Simulation summary

| Compound | Symmetry | Case | Functional | Result |
|---|---|---|---|---|
| tetragonal Ag2 B1 Ga1 S4 | I-4 | silver vacancy, 2c site (0, 0.5, 0.25) | DD-RSH-CAM | acceptor level (0/-) above Ev 0.14 eV; acceptor level (0/-) below Ec 3.09 eV |
| InGa2As3 | Cc | Ga vacancy, site 4a at 0.5 0.25 -0.0 | hybrid DFT (HSE06) | transition level (+/3-) above Ev 0.73 eV; transition level (+/3-) below Ec 0.28 eV |
| tetragonal As4 Si1 Sn1 Zn2 | I-4 | aluminum replacing silicon | r2SCAN with HSE06 band edges | acceptor level (0/-) above Ev 0.02 eV; acceptor level (0/-) below Ec 1.34 eV |
| Ca2VO4Cl | Pbcm | interstitial H | r2SCAN with HSE06 band edges | donor level (+/0) above Ev 3.42 eV; donor level (+/0) below Ec 1.51 eV; acceptor level (0/-) above Ev 4.02 eV; acceptor level (0/-) below Ec 0.91 eV |